First-principles data

Mo4W3V4 (No. 12) by DFT (r2SCAN) → resistivity–mean free path product along the worst axis 13.1 ×10⁻¹⁶ Ω m²
Au2PdCa4 (No. 166) by DFT (r2SCAN) → resistivity–mean free path product along the worst axis 20.8 ×10⁻¹⁶ Ω m²
In6Ni4Y (No. 121) by DFT (r2SCAN) → resistivity–mean free path product along the worst axis 39.2 ×10⁻¹⁶ Ω m²
NbV3Mo2 (P4/mmm) by DFT (r2SCAN) → resistivity–mean free path product along the worst axis 10.4 ×10⁻¹⁶ Ω m²